Calculated properties

formula & space group & theory & remark & result \\
\hline
LaAu2B2 & I4/mmm, no. 139 & PET-OMat-S (machine-learned potential) & without LO-TO splitting & highest-frequency Γ mode without LO–TO splitting 794 cm^-1 \\
Mn3Co3Sb2 & R-3m, no. 166 & r2SCAN meta-GGA & - & formation enthalpy -0.15 eV per atom \\
Mn2Cu3Sb & P4/nmm, no. 129 & the learned potential PET-OMATPES, at its own relaxed structure and not DFT's & - & equilibrium volume predicted by a machine-learned interatomic potential 14.35 Å³ per atom; ML-potential energy of formation for structures optimised with the same potential -0.030 eV per atom; ML-potential decomposition energy (negative if stable, all structures relaxed with the same potential) 130 meV/atom \\
SbPO4 & P21/m & HSE06 hybrid DFT & - & calculated band-gap energy 5.56 eV \\
KH4ClF4 & I41/a, no. 88 & HSE06 hybrid DFT & - & calculated band-gap energy 7.64 eV \\
Eu2IF3 & P-3m1, no. 164 & r²SCAN+rVV10 & - & calculated band-gap energy 1.59 eV \\
AlNi & C2/m, no. 12 & DFT (PBE) & - & density of states N(E) averaged over approximately EF ± 0.2 eV 0.386 states/eV per atom; ⟨vF⟩ 4.888 10⁵ m/s \\
Na3PoTe2 & Cmcm, no. 63 & r²SCAN+rVV10, for the best-conducting or the mean polarisation & - & threshold energy for interband transitions to give ε″ = 1 (most conductive or averaged polarisation) 4.66 eV; ħω_p of the lowest plasmon (most conductive polarisation or polarisation average) 3.92 eV \\